{"formula": "Zr₂Pd", "sg": "Fmmm, no. 69", "xc": "DFT-r2SCAN", "electronic density of states near the Fermi level (within about 0.4 eV) [states/eV per atom]": 0.666}
{"formula": "La2AgF8", "sg": "C2/m", "xc": "DFT-PBEsol", "electronic density of states near the Fermi level (within about 0.4 eV) [states/eV per atom]": 0.245, "arithmetic mean of the Voigt and Reuss shear moduli [GPa]": 18.94, "VRH-averaged elastic modulus E [GPa]": 48.48, "isotropic Poisson ratio (VRH)": 0.280, "longitudinal acoustic velocity (polycrystalline average) [km/s]": 3.571, "speed of sound (shear waves, polycrystal) [km/s]": 1.974}
{"formula": "Ti₄TaAl₅", "sg": "P2/m, no. 10", "case": "neutral tantalum on the titanium site (next to 8 Al and 4 Ti), supercell size: 30 atoms", "xc": "DFT-r2SCAN", "electronic density of states near the Fermi level (within about 0.4 eV) [states/eV per atom]": 0.676}
{"formula": "TaPd₂Zn", "sg": "Fmmm, no. 69", "xc": "DFT-r2SCAN", "electronic density of states near the Fermi level (within about 0.4 eV) [states/eV per atom]": 0.735, "maximum zone-centre vibrational frequency of the computational cell [cm-1]": 215.4}
{"formula": "YAu₂Cu₃O₆", "sg": "C2/m, no. 12", "case": "using the YBi₂Cu₃O₆ cell parameters", "xc": "DFT-PBEsol", "electronic density of states near the Fermi level (within about 0.4 eV) [states/eV per atom]": 0.567}
{"formula": "Zr₄V₃CrGe₄", "sg": "C2/m, no. 12", "case": "10 GPa", "xc": "DFT (LDA)", "electronic density of states near the Fermi level (within about 0.4 eV) [states/eV per atom]": 0.509}
{"formula": "TiPtNiCd", "sg": "I4̄m2, no. 119", "xc": "DFT-r2SCAN", "electronic density of states near the Fermi level (within about 0.4 eV) [states/eV per atom]": 0.637}
{"formula": "NiCo5Ge3", "sg": "P63/mcm", "xc": "DFT-PBEsol", "electronic density of states near the Fermi level (within about 0.4 eV) [states/eV per atom]": 1.094, "spin polarization near the Fermi level [%]": -16.97, "largest single-site spin moment (m_max) [Bohr magnetons]": 0.502}
{"formula": "CoFe₇B₄", "sg": "Amm2, no. 38", "case": "12 GPa", "xc": "DFT-PBEsol", "electronic density of states near the Fermi level (within about 0.4 eV) [states/eV per atom]": 0.897, "spin polarization near the Fermi level [%]": -2.61, "largest single-site spin moment (m_max) [Bohr magnetons]": 1.722}
{"formula": "VCrSnC", "sg": "P3̄m1, no. 164", "xc": "DFT-r2SCAN", "electronic density of states near the Fermi level (within about 0.4 eV) [states/eV per atom]": 0.583, "spin polarization near the Fermi level [%]": 12.78, "largest single-site spin moment (m_max) [Bohr magnetons]": 2.793}
{"formula": "Ti₄CoBi₂", "sg": "C2/c, no. 15", "case": "neutral titanium monovacancy, supercell size: 28 atoms", "xc": "DFT-HSE06", "electronic density of states near the Fermi level (within about 0.4 eV) [states/eV per atom]": 0.551}
{"formula": "AuAgGe₄P₄", "sg": "P2/c, no. 13", "xc": "DFT-r2SCAN", "electronic density of states near the Fermi level (within about 0.4 eV) [states/eV per atom]": 0.307}
{"formula": "RhAg₇", "sg": "Fm3̄m, no. 225", "xc": "HISS", "electronic density of states near the Fermi level (within about 0.4 eV) [states/eV per atom]": 0.286}
{"formula": "NbMo4", "sg": "Fmmm", "xc": "HSE12s", "electronic density of states near the Fermi level (within about 0.4 eV) [states/eV per atom]": 0.401}
{"formula": "LaPt₄Al₃", "sg": "R3̄m, no. 166", "case": "aluminum-site tin (8-fold site), site fraction 1/21", "xc": "optB86b-vdW", "electronic density of states near the Fermi level (within about 0.4 eV) [states/eV per atom]": 0.308}
{"formula": "AgGa₃Al", "sg": "P6₃mc, no. 186", "case": "neutral gallium monovacancy (next to 3 Ag and 9 Ga), supercell size: 40 atoms", "xc": "r²SCAN+D4", "electronic density of states near the Fermi level (within about 0.4 eV) [states/eV per atom]": 0.326}